Calculated properties

| crystal | symmetry | theory | result |
|---|---|---|---|
| hcp Tc | - | r2SCAN0 | unit cell volume (2 atoms) 27.62 Å³; volume per atom 13.81 Å³ |
| Zn3Al3SbAs2Se3 | Cm | DFT (PBEsol) | cell volume V (Z = 2) 566.6 Å³ |